First-principles data

| crystal | space group | functional | remark | magnetic moment [μB/formula unit] |
|---|---|---|---|---|
| Mn3FeSn2F12 | C2, No. 5 | hybrid DFT (HSE06) | another spin order may be lower | 19.00 |